Calculated properties

[r²SCAN] Ti3Al in Pmmn, neutral Vac_Al defect, at the Al-rich extreme: defect formation energy = 3.85 eV
[HSE06 + spin-orbit coupling] LaAs2 in P2_1/c, holes: maximum PF/τ at 300 K = 6.9 ×10¹⁰ W/(m K² s), maximum PF/τ at 600 K = 16 ×10¹⁰ W/(m K² s), maximum PF/τ at 900 K = 26 ×10¹⁰ W/(m K² s)
[r2SCAN+U] Ba2CuMn2F14 in C2/c: E_hull = 58 meV/atom, mass density = 4.37 g/cc
[r²SCAN] CaCuGa in Pnma: calcium 3d density of states at the Fermi energy per eV per calcium atom = 0.34, copper 3d density of states at the Fermi energy per eV per copper atom = 0.092, gallium 4s density of states at the Fermi energy per eV per gallium atom = 0.042, gallium 4p density of states at the Fermi energy per eV per gallium atom = 0.62